Computed values

rhombohedral aluminum carbide was studied in DD-r²SCANH, where its E_g^dir − E_g (DD-r2SCANH) equals 0.73 eV.
Within DD-r²SCANH, Rb3TbF6 in I4/mmm, tetragonal (remark: 4f levels left out) is found to have an E_g^dir − E_g (DD-r2SCANH) of 0.00 eV.
Within DD-r²SCANH with spin-orbit coupling, anti-K2NiF4-type Ca4Bi2O is found to have an E_g^dir − E_g (DD-r2SCANH) of 0.33 eV.
Within DD-r²SCANH with spin-orbit coupling, Ag4Bi2O5 in Pnna, orthorhombic is found to have an E_g^dir − E_g (DD-r2SCANH) of 0.03 eV.
SrHg2Se2S in Cmc21 was studied in DD-r²SCANH with spin-orbit coupling, where its E_g^dir − E_g (DD-r2SCANH) equals 0.00 eV.
zinc selenide (ZnSe) was studied in DD-r²SCANH with spin-orbit coupling, where its E_g^dir − E_g (DD-r2SCANH) equals 0.00 eV.
YBiO4 in P2/c, monoclinic was studied in DD-r²SCANH with spin-orbit coupling, where its E_g^dir − E_g (DD-r2SCANH) equals 0.06 eV.
Within DD-r²SCANH with spin-orbit coupling, La3B2N5 in P2_1/c, monoclinic is found to have an E_g^dir − E_g (DD-r2SCANH) of 0.08 eV.
Within DD-r²SCANH with spin-orbit coupling, RbNbO3 in P4mm is found to have an E_g^dir − E_g (DD-r2SCANH) of 0.98 eV.
Within DD-r²SCANH with spin-orbit coupling, NaGaTe2 in I4/mcm, tetragonal is found to have an E_g^dir − E_g (DD-r2SCANH) of 0.27 eV.
Within DD-r²SCANH with spin-orbit coupling, K4Hf5O12 in P-3m1, trigonal is found to have an E_g^dir − E_g (DD-r2SCANH) of 0.00 eV.
Within DD-r²SCANH, Mg3S4 in P-3m1, trigonal is found to have an E_g^dir − E_g (DD-r2SCANH) of 0.00 eV.
Ga4SnO8 in C2/m, monoclinic was studied in DD-r²SCANH with spin-orbit coupling, where its E_g^dir − E_g (DD-r2SCANH) equals 0.04 eV.
Within DD-r²SCANH with spin-orbit coupling, BaCaGa4O8 in Imm2 is found to have an E_g^dir − E_g (DD-r2SCANH) of 0.00 eV.
Within DD-r²SCANH with spin-orbit coupling, RbLiZnO2 in I-4m2, tetragonal is found to have an E_g^dir − E_g (DD-r2SCANH) of 0.09 eV.
TiSnO4 in I4_1md, tetragonal was studied in DD-r²SCANH with spin-orbit coupling, where its E_g^dir − E_g (DD-r2SCANH) equals 0.00 eV.